Calculated properties

| crystal | symmetry | system | measured | functional | result |
|---|---|---|---|---|---|
| ZrSeS | P-4m2, no. 115 | under uniaxial strain of -0.5% in the [100] direction | - | r2SCAN meta-GGA | unit cell dimension c 10.66 angstrom; calculated density 4.445 g/cm³; mean nearest-neighbor separation 2.601 angstrom; shortest Zr–neighbor distance in the first coordination shell 2.549 angstrom; distance from Zr to its farthest first-shell neighbor 2.728 angstrom; average lateral strain 0.109 % |
| LiNbO3-type lithium metatantalate | - | under biaxial strain of -0.8% in the (10-10) plane | unstrained LiTaO3 (R3c): a = 5.143, c = 13.756 Å (single crystal); unstrained LiTaO3 (trigonal, R3c): density 7.454 g/cm³ (298 K, X-ray density) | r2SCAN meta-GGA | unit cell dimension c 13.69 angstrom; calculated density 7.537 g/cm³; mean nearest-neighbor separation 1.929 angstrom; shortest O–neighbor distance in the first coordination shell 1.906 angstrom; distance from O to its farthest first-shell neighbor 2.280 angstrom; (10-10) out-of-plane strain 0.476 % |